DFT results

| formula | space group | system | method | result |
|---|---|---|---|---|
| Ca₃Cu₄Ge | I4/mcm, No. 140 | - | DFT-r2SCAN | calculated density 4.30 g/cm3; energy above the convex hull of competing phases 279 meV/atom; E_coh per atom 3.28 eV per atom; DOS at EF 0.17 per eV per atom |
| Y₂TeI₂ | P3̄m1, No. 164 | - | r2SCAN+rVV10 | mean atomic volume 34.1 Å³ per atom |
| IrCu(110) slab | P4/mmm, No. 123 | 3.8 Å slab | DFT-PBEsol | density of states within about 0.2 eV of the Fermi energy 2.621 states/eV per atom |
| ThIr₂Zn₂ | I4/mmm, No. 139 | - | DFT-r2SCAN | calculated density 13.53 g/cm3; E_coh per atom 5.21 eV per atom; DOS at EF 0.50 per eV per atom |